Simulation summary

Crystal & Symmetry & Theory & Result \\
\hline
CaSn5 & Immm & r²SCAN & cell volume (12 atoms) 337.3 Å³ \\
Y$_{4}$La$_{2}$Sb$_{3}$N$_{2}$ & I4/mmm, no. 139 & r2SCAN+rVV10 & volume of the unit cell (22 atoms) 560.8 Å³ \\
In$_{3}$Pt$_{3}$BC & Amm2, no. 38 & MACE-MPA-0 (machine-learned potential) & cell volume V 355.9 Å³; number of formula units Z 2 \\
BAlSb2 & P-4m2 & GGA-PBEsol & unit cell volume (Z = 1) 92.46 Å³ \\